Calculated properties

formula  space group  system  method  surface energy σ [J m-2]
orthorhombic CaGeSr  Pnma  (100) surface  DFT-r2SCAN  0.7